Computed values

## LaMo2Re2Si2 in Cmmm
DFT-r2SCAN results
volume of the unit cell: 252.8 Å³
number of formula units Z: 2

## AlB2-type YB₂
DFT-r2SCAN results
volume of the unit cell (Z = 1): 36.45 Å³
volume per atom: 12.15 Å³